Calculated properties

When Sr2ScMoO6 in P21/c is calculated with r2SCAN+U, the electron effective mass is 0.89 m0.
When RbLi2P in Pmmn is calculated with BSE on r2SCAN, the linear dichroism at the P 1s absorption edge is 0.30 Mb and the BSE core-exciton binding energy of the first P K-edge peak is -0.4 eV.
We ran r²SCAN on Y3Sc in No. 63 and found that its nearest-neighbour Sc–Sc distance is 3.49 Å, its Y–Sc nearest-neighbor distance is 3.49 Å and its nearest-neighbour Y–Y distance is 3.51 Å.
We ran RPBE on the (010) surface of Lu2NiSn6 in Cmmm and found that its RPBE ΔE_ads(*C) is 2.61 eV, its DFT-RPBE CH3 adsorption energy is 0.44 eV and its ΔE_C* − ΔE_CH3* from RPBE is 2.17 eV.
We ran r2SCAN+SOC on valence-band holes in Pb6S5 in No. 12 (remark: The undoped crystal's own electrons and holes change the coefficient by 10 μV/K or more up to 10²⁰ per cm³ at 300 K, up to 10²⁰ at 600 K and up to 10²¹ at 900 K, and the second set's often at heavier doping and lower temperature too. Those values, of which some even have their sign reversed, hang on the overlap, and on giving electrons and holes the same relaxation time. r2SCAN can close a real gap. HSE06 gives these bands no gap) and found that its (PF/τ)_max (300 K) is 7.4 ×10¹⁰ W/(m K² s), its (PF/τ)_max (600 K) is 15 ×10¹⁰ W/(m K² s) and its (PF/τ)_max (900 K) is 12 ×10¹⁰ W/(m K² s).
We ran GGA-PBEsol on Sr2Ag2ZrSe3S2 in No. 12 and found that its formation energy from the elements is -1.3 eV per atom.
We ran PET-OMat-S (machine-learned potential) on Zr2AuAg in I4/mmm and found that its lowest ω_opt(Γ) (< 0 if imaginary) is 89.09 1/cm.
When AsSBr in No. 2 (under 4 GPa) is calculated with DFT-LDA, the average volume per atom is 21 Å3/atom.